luzonite-type In3GaAs4 (P-43m) was studied in r2SCAN+rVV10, where its magnetic moment equals 0.00 μB/formula unit.
Within OFR2, Co3CuAl2 (P4mm) (remark: another spin order may be lower) is found to have a magnetic moment of 2.63 μB/formula unit.